## Sc2P (space group Pnma)
DFT (r2SCAN) results
electric field gradient (EFG) Vzz at phosphorus nuclei: 2.51 ×10²¹ V/m²
phosphorus electric field gradient (EFG) asymmetry parameter: 0.43

## Sc2Mg3Au2Zn (space group P-4m2)
DFT (r2SCAN) results
electric field gradient (EFG) Vzz at scandium nuclei: 0.20 ×10²¹ V/m²
scandium electric field gradient (EFG) asymmetry parameter: 0.57
Sc NQCC (absolute value): 1.09 MHz
max. NQR freq. (Sc): 0.225 MHz

## Cs2WF6 (space group P-3m1)
r2SCAN+U results
electric field gradient (EFG) Vzz at fluorine nuclei: 8.07 ×10²¹ V/m²
fluorine electric field gradient (EFG) asymmetry parameter: 0.34

## LaIrGa₆ (space group P4/mmm, no. 123)
DFT (r2SCAN) results
electric field gradient (EFG) Vzz at lanthanum nuclei: 7.25 ×10²¹ V/m²
lanthanum electric field gradient (EFG) asymmetry parameter: 0.00
La NQCC (absolute value): 36.1 MHz
max. NQR freq. (La): 7.74 MHz

## SrCaCuGeSi₂ (space group Fmmm, no. 69)
DFT (r2SCAN) results
electric field gradient (EFG) Vzz at germanium nuclei: 5.80 ×10²¹ V/m²
germanium electric field gradient (EFG) asymmetry parameter: 0.51
Ge NQCC (absolute value): 27.5 MHz
max. NQR freq. (Ge): 4.49 MHz
electric field gradient (EFG) Vzz at silicon nuclei: 2.32 ×10²¹ V/m²
silicon electric field gradient (EFG) asymmetry parameter: 0.71

## CsMgFe₂I₈ (space group P1, no. 1)
r2SCAN+U+rVV10 results
electric field gradient (EFG) Vzz at cesium nuclei: 1.40 ×10²¹ V/m²
cesium electric field gradient (EFG) asymmetry parameter: 0.17
Cs NQCC (absolute value): 0.116 MHz
max. NQR freq. (Cs): 0.025 MHz
electric field gradient (EFG) Vzz at magnesium nuclei: 0.31 ×10²¹ V/m²
magnesium electric field gradient (EFG) asymmetry parameter: 0.26

## La₄Ni₂C₅ (space group Pmm2, no. 25)
DFT (r2SCAN) results
electric field gradient (EFG) Vzz at nickel nuclei: 5.88 ×10²¹ V/m²
nickel electric field gradient (EFG) asymmetry parameter: 0.26
Ni NQCC (absolute value): 23.0 MHz
max. NQR freq. (Ni): 11.6 MHz

## BaBi(SeO₃)₂Cl (space group Cmc2₁, no. 36)
DFT (r2SCAN) results
electric field gradient (EFG) Vzz at barium nuclei: -7.73 ×10²¹ V/m²
barium electric field gradient (EFG) asymmetry parameter: 0.63
Ba NQCC (absolute value): 44.1 MHz
max. NQR freq. (Ba): 23.4 MHz
electric field gradient (EFG) Vzz at bismuth nuclei: -12.4 ×10²¹ V/m²
bismuth electric field gradient (EFG) asymmetry parameter: 0.61

## La₃Pd₅Ge (space group Imma, no. 74)
DFT (r2SCAN) results
electric field gradient (EFG) Vzz at germanium nuclei: -2.02 ×10²¹ V/m²
germanium electric field gradient (EFG) asymmetry parameter: 0.77
Ge NQCC (absolute value): 9.58 MHz
max. NQR freq. (Ge): 1.52 MHz

## La4BiSbN (space group Cmcm)
r2SCAN+rVV10 results
electric field gradient (EFG) Vzz at bismuth nuclei: -12.4 ×10²¹ V/m²
bismuth electric field gradient (EFG) asymmetry parameter: 0.55
Bi NQCC (absolute value): 126 MHz
max. NQR freq. (Bi): 20.5 MHz
electric field gradient (EFG) Vzz at antimony nuclei: 5.56 ×10²¹ V/m²
antimony electric field gradient (EFG) asymmetry parameter: 0.46

## Sc₁₀Sn₃Te₃ (space group P-62m, no. 189)
DFT (r2SCAN) results
electric field gradient (EFG) Vzz at tin nuclei: 8.91 ×10²¹ V/m²
tin electric field gradient (EFG) asymmetry parameter: 0.41
electric field gradient (EFG) Vzz at tellurium nuclei: 3.05 ×10²¹ V/m²
tellurium electric field gradient (EFG) asymmetry parameter: 0.46

## Ba3Ge2As4 (space group C2/c)
r2SCAN+rVV10 results
electric field gradient (EFG) Vzz at germanium nuclei: 8.79 ×10²¹ V/m²
germanium electric field gradient (EFG) asymmetry parameter: 0.87
Ge NQCC (absolute value): 41.7 MHz
max. NQR freq. (Ge): 6.49 MHz

## Sr₆ScGa(BO₃)₆ (space group R-3, no. 148)
DFT (r2SCAN) results
electric field gradient (EFG) Vzz at boron nuclei: 2.70 ×10²¹ V/m²
boron electric field gradient (EFG) asymmetry parameter: 0.18
B NQCC (absolute value): 2.65 MHz
max. NQR freq. (B): 1.33 MHz

## Ta₅Rh₄Pd (space group P4/mmm, no. 123)
DFT (r2SCAN) results
electric field gradient (EFG) Vzz at palladium nuclei: -4.69 ×10²¹ V/m²
palladium electric field gradient (EFG) asymmetry parameter: 0.00
Pd NQCC (absolute value): 74.8 MHz
max. NQR freq. (Pd): 22.4 MHz

## Th6Si2PTe3 (space group C2/m)
r2SCAN+rVV10 results
electric field gradient (EFG) Vzz at silicon nuclei: 0.85 ×10²¹ V/m²
silicon electric field gradient (EFG) asymmetry parameter: 0.04
electric field gradient (EFG) Vzz at phosphorus nuclei: 0.92 ×10²¹ V/m²
phosphorus electric field gradient (EFG) asymmetry parameter: 0.44

## Ag₂HgSiTeS₃ (space group Cm, no. 8)
r2SCAN+rVV10 results
electric field gradient (EFG) Vzz at silver nuclei: 6.51 ×10²¹ V/m²
silver electric field gradient (EFG) asymmetry parameter: 0.85
electric field gradient (EFG) Vzz at silicon nuclei: 1.27 ×10²¹ V/m²
electric field gradient (EFG) Vzz at tellurium nuclei: -46.3 ×10²¹ V/m²
tellurium electric field gradient (EFG) asymmetry parameter: 0.50